compound & symmetry & system & functional & density of states within about 0.4 eV of the Fermi energy [states/eV per atom] \\
\hline
La$_2$Cu$_2$O$_5$ & P4$_2$/m & zirconium substitutional on lanthanum, 1 of 8 replaced & r2SCAN & 0.356 \\